Calculated properties

Crystal & Symmetry & Functional & Result \\
\hline
vacancy-ordered double perovskite Cs2SnCl6 & Fm-3m & MACE-MPA-0 (machine-learned potential) & volume of the conventional unit cell 1247 Å³; number of atoms in the cell 36; volume per atom 34.63 Å³ \\
Pd2CaLiSb2 & P-3m1, trigonal & r²SCAN & volume of the unit cell (6 atoms) 125.5 Å³ \\
Heusler Co2FeGe & Fm-3m, cubic & HSE06 & conventional cell volume 187.1 Å³; number of atoms in the cell 16 \\
SrMg3SiN4 & I41/a & HSE06 & conventional cell volume 1786 Å³; number of atoms in the cell 144 \\
Sr3Cr2Ge3O12 & Ia-3d & r2SCAN+rVV10 & cell volume (160 atoms) 1965 Å³ \\
NiSrGe3 & Fmm2, orthorhombic & MACE-MPA-0 (machine-learned potential) & unit-cell volume 393.2 Å³; number of atoms in the cell 20 \\
In3P2As & Pmn21, orthorhombic & PET-MAD-S 1.6 (machine-learned potential) & unit-cell volume (Z = 2) 319.0 Å³ \\
AlZrB4 & Pmmm, orthorhombic & PET-OMat-S (machine-learned potential) & conventional cell volume 56.84 Å³; number of formula units Z 1; volume per atom 9.474 Å³ \\